Simulation summary

hexagonal Cr2AlC(0001)/orthorhombic Ca2Si(011) stack; r2SCAN+rVV10; closest atomic contact across the interface: 2.41 Å; interface dipole barrier: 2.24 eV
C12H16Cl4N2O6Pt (space group P-1); r2SCAN+rVV10; cohesive energy per atom with spin-orbit coupling (SOC): 4.60 eV/atom
amorphous Zn42Sn37In21 oxide; r2SCAN+rVV10 (remark: a learned potential made the glass); minimum thermal conductivity κ_min at 300 K from the Cahill model: 0.94 W/m-K; Cahill-Pohl minimum thermal conductivity at high temperature: 1.1 W/m-K; longitudinal speed of sound: 5.16 km/s; transverse sound velocity: 2.57 km/s
Pt7Ni (space group Fm-3m), under uniaxial strain of -2% in the [111] direction; DFT (PBEsol); magnetization M: 0.22 Bohr magnetons per atom
MgCu5 (110) (space group C2/m), 10.0-Å-thick slab; HSE06 hybrid DFT (remark: doubtful: it includes the strain energy of another functional's geometry); surface energy per unit area: 1.39 J m⁻²
LaNi3GaB (space group P6/mmm); r2SCAN meta-GGA; Ga quadrupolar coupling magnitude: 29.3 MHz; highest zero-field quadrupole resonance frequency of the Ga nuclei: 14.7 MHz; EFG Vzz (B): 0.15 ×10²¹ V/m²; (Vxx − Vyy)/Vzz at the B site: 0.00; B quadrupolar coupling magnitude: 0.144 MHz; highest zero-field quadrupole resonance frequency of the B nuclei: 0.072 MHz
Sn2VI6 (space group C2/m); r2SCAN+U+rVV10; mean Bader effective charge QB of Sn: 0.95 e; mean Bader effective charge QB of V: 1.23 e; mean Bader effective charge QB of I: -0.52 e
ordered CuGa0.5Al0.5SeS (space group C2), conduction-band electrons; r2SCAN with spin–orbit coupling; absolute Seebeck coefficient S(T = 300 K) at doping level N = 1e+18 cm⁻³: -276 μV/K; absolute Seebeck coefficient S(T = 300 K) at doping level N = 1e+19 cm⁻³: -110 μV/K; absolute Seebeck coefficient S(T = 300 K) at doping level N = 1e+20 cm⁻³: -32 μV/K
Er2Ti2O7 (space group Fd-3m), (110) surface; r2SCAN+rVV10 (remark: 4f levels left out); surface semi-local DFT electron affinity (EA): 3.12 eV; surface semilocal ionization energy: 6.40 eV
KTl2TiCl6 (space group P-1); HSE06 hybrid DFT; magnitude of the largest Ti magnetic moment within atomic spheres: 0.82 μ_B
MnZrSe4 (space group C2/m); r2SCAN with spin–orbit coupling; m_orb(Mn) for M ∥ b: 0.033 μ_B; μ_orb of Mn (spins ∥ [4 0 −1]): 0.033 μ_B; μ_orb of Zr (spins ∥ [4 0 −1]): 0.002 μ_B
Y2RhZn6 (space group P-3m1); r2SCAN meta-GGA; Zn quadrupolar coupling magnitude: 9.50 MHz; highest zero-field quadrupole resonance frequency of the Zn nuclei: 2.84 MHz
TaZrTi2O8 (space group P422); r2SCAN meta-GGA; density of states within about 0.4 eV of the Fermi energy: 0.253 states/eV per atom; spin polarization near EF: 88.93 %; maximum site-projected spin moment: 0.445 μ_B
La2Pd4GaAl3 (space group P-4m2); r2SCAN meta-GGA; nearest-neighbour Pd–Al distance: 2.50 Å; nearest-neighbour Pd–Ga distance: 2.57 Å; nearest-neighbour La–Ga distance: 3.34 Å
magnesium selenite (space group R-3); r2SCAN meta-GGA; modulus of rigidity: 36 GPa; Young's modulus of elasticity: 93 GPa
La3AuIn3Ge2 (space group P-62m); r2SCAN meta-GGA; single-crystal elastic constant C11: 90.3 GPa; single-crystal elastic constant C12: 58.7 GPa; single-crystal elastic constant C13: 47.6 GPa; single-crystal elastic constant C33: 128 GPa; single-crystal elastic constant C44: 47.0 GPa
ScSb15Br48 (110) (space group Cm); r2SCAN+rVV10; surface energy per unit area: 0.19 J m⁻²
SrLaFeRuO6 (space group Pc); r2SCAN+U; me*: 4.30 m₀
MgFe2PdO6 (space group R3); r2SCAN+U; root mean square atomic displacement (Mg, ∥ c, 298 K): 0.073 Å; root-mean-square displacement of magnesium perpendicular to the c axis at 298 K: 0.068 Å; root mean square atomic displacement (Fe, ∥ c, 298 K): 0.065 Å; root-mean-square displacement of iron perpendicular to the c axis at 298 K: 0.062 Å; root mean square atomic displacement (Pd, ∥ c, 298 K): 0.051 Å; root-mean-square displacement of palladium perpendicular to the c axis at 298 K: 0.049 Å
C16H26Cl4N2O8Pt (space group P-1); r2SCAN+rVV10; pressure coefficient of the band gap dE_g/dP: -15.4 meV/GPa; calculated volumetric deformation potential of the energy gap: 0.26 eV; calculated change in the smallest direct energy gap per unit volumetric strain: 0.26 eV; bulk modulus of elasticity: 17.1 GPa
Mg2InGe (space group P21/m); r2SCAN meta-GGA; reflectance at 450 nm: 69 %; reflectance at 550 nm: 67 %; reflectance at 633 nm: 62 %; reflectance at 650 nm: 61 %
Pd2NiAl (space group Fm-3m); r2SCAN meta-GGA; bare Drude plasma energy: 4.48 eV; minimum unscreened ħω_p over polarizations: 4.33 eV; position of the lowest plasmon resonance: 15.80 eV; opaque-surface solar absorptance α_sol: 40 %; visible light transmission (VLT) through a 10 nm film: 27 %; ⟨ε2^inter⟩ (800–2500 nm): 37
Ca4Al2(CO3)(OH)12·5H2O (space group P1); r2SCAN+rVV10 and r2SCAN (remark: signs depend on the cell's orientation); e21 component of the piezoelectric stress tensor: -0.03 C/m²; e22 component of the piezoelectric stress tensor: -0.05 C/m²; e23 component of the piezoelectric stress tensor: -0.10 C/m²; e24 component of the piezoelectric stress tensor: -0.03 C/m²; e25 component of the piezoelectric stress tensor: 0.00 C/m²; e26 component of the piezoelectric stress tensor: -0.03 C/m²
SrSnV2O8 (space group C2/c), tin-on-vanadium antisite (Sn_V), optimal growth conditions for forming the defect; r2SCAN with HSE06 band edges; defect formation energy at mid-gap: 3.05 eV
Ca2ScAlS5 (space group Cmc21), at a temperature of 300 K; r2SCAN meta-GGA; median vg of heat-carrying phonons along the κ_max direction: 1.9 km/s; median τph (heat carriers, highest-κ direction): 2.5 ps
Ag5CrBr8 (space group Cmmm); r2SCAN+U+rVV10 shifted to the HSE06 gap; RI at 589 nm (along a): 2.28; refractive index at 589 nm for light polarized along b: 2.28; refractive index along the c axis at 589 nm: 2.31
rocksalt yttrium monoantimonide; PET-OMAD-S (machine-learned potential); VRH Poisson's ratio: 0.279; polycrystalline P-wave velocity: 4.335 km/s; transverse elastic wave velocity in the polycrystal: 2.401 km/s; θD from elastic constants: 260.4 K
Mg5HfRh6 (space group Cmmm); r2SCAN meta-GGA; hyperbolic bandwidth: 0.00 eV; ⟨ε2^inter⟩ (800–2500 nm): 27
Cs2Mo3O(PO4)(P2O7)2 (space group P21/m); r2SCAN+U; average Bader volume of Cs: 37.7 Å3; average Bader volume of Mo: 11.4 Å3; average Bader volume of P: 2.8 Å3; average Bader volume of O: 16.3 Å3
IrPt2B2 (space group C2/m); r2SCAN meta-GGA; average Bader volume of Ir: 15.2 Å3; average Bader volume of Pt: 17.1 Å3; average Bader volume of B: 5.8 Å3
YCuTe2 (space group P-421m); r2SCAN+rVV10; effective mass of conduction electrons within the a–b plane: 0.66 m₀; me* along c: 0.43 m₀
GaN/InxAl1−xN (x = 0.375), coherently strained to (0001)-oriented GaN; HSE06 with spin–orbit coupling; calculated band gap of GaN: 3.22 eV